HfTiCo2B6 (space group C2/m), periodic 2/2 multilayer
functional: DFT-r2SCAN
average nearest-neighbor distance around Ti (CN = 12): 2.395 Å
average nearest-neighbor distance around Hf (CN = 12): 2.424 Å